## AlKS₂ [I4/mcm]
r2SCAN+rVV10 results
unit cell volume (16 atoms): 359.4 Å³

## Ga₄Zn₂YCa [Amm2]
DFT-r2SCAN results
unit cell volume: 302.7 Å³
number of formula units Z: 2

## BiAs₃O₆ [P1̄]
DFT-HSE06 results
unit cell volume: 387.0 Å³
number of formula units Z: 2

## Ir4CuNi3 [Fmm2]
PET-OMat-S (machine-learned potential) results
unit cell volume: 415.8 Å³
number of formula units Z: 4
volume per atom: 12.99 Å³

## PtAg [P-3m1]
EAM (force field) results
unit cell volume: 63.20 Å³
number of formula units Z: 2
volume per atom: 15.80 Å³

## AlIn₂Sb₃ [I4̄m2]
PBE+D3 results
unit cell volume: 406.0 Å³
number of atoms in the cell: 12

## GaNb₄C₂ [Cmcm]
DFT-PBEsol results
unit cell volume (28 atoms): 382.5 Å³

## P₂Te₃ [C2/m]
DFT (LDA) results
unit cell volume: 510.7 Å³
number of formula units Z: 4
volume per atom: 25.54 Å³

## Ru₂TiSc [P4/mmm]
PET-OMAD-S (machine-learned potential) results
unit cell volume: 59.48 Å³
number of formula units Z: 1

## In₉Zn₃SrBa₂ [Fmm2]
DFT-PBEsol results
unit cell volume (Z = 4): 1564 Å³

## Sn₂ZrS₂Se₄ [Cm]
r2SCAN+D3(BJ) results
unit cell volume: 455.8 Å³
number of formula units Z: 2

## Rh₄Y₃Ge₄ [Immm]
DFT-r2SCAN results
unit cell volume (22 atoms): 414.0 Å³

## Cm₆WO₁₂ [R3̄]
DFT-r2SCAN results
unit cell volume (hexagonal axes, 57 atoms): 844.7 Å³

## Nb₂Ti₂Cu₃O₁₂ [Pn3̄]
r2SCAN+U results
unit cell volume (Z = 2): 412.3 Å³
volume per atom: 10.85 Å³

## NiMoNbTa [F4̄3m]
MACE-MPA-0 (machine-learned potential) results
unit cell volume (16 atoms): 250.5 Å³
volume per atom: 15.65 Å³

## LiRh4AlGe2 [R-3m]
DFT-r2SCAN results
unit cell volume (hexagonal axes): 314.6 Å³
number of atoms in the cell: 24
volume per atom: 13.11 Å³